Simulation summary

* V9MoW [Cm, monoclinic]: r2SCAN meta-GGA volume of the conventional unit cell 302.2 Å³, number of atoms in the cell 22
* WRu2Ni2 [Fmm2, orthorhombic]: GGA-PBEsol volume of the conventional unit cell 253.9 Å³, number of formula units Z 4
* Y4Mn3ZnO12 [P-1, triclinic]: PBE+U volume of the conventional unit cell 230.6 Å³, number of formula units Z 1
* Pb2TeO5 [C2/c]: HSE06 hybrid DFT volume of the conventional unit cell 478.1 Å³, number of atoms in the cell 32